DFT results

formula & symmetry & theory & theoretical density [g cm⁻³] & average distance from each atom to its closest neighbor [Å] & unit cell dimension a [Å] & unit cell dimension c [Å] & average distance from the Ga site to its 4 nearest neighbors [Å] \\
\hline
La$_{2}$Ru$_{2}$GaSi & P4mm & r2SCAN meta-GGA & 7.196 & 2.657 & 4.364 & 7.003 & 2.550 \\